First-principles data

## GaSnO2 (R-3m)
r2SCAN results
real dielectric function ε1(633 nm): -7.5
imaginary part of the dielectric function at 633 nm: 1.2